DFT results

[PBEsol] B₇NAs₆ (#146): formation energy from the elements = -0.03 eV/atom
[HSE06] SnSe0.75Te0.25 (Pnma), random alloy: calculated band gap in the presence of spin-orbit coupling = 0.95 eV, calculated direct band gap = 1.33 eV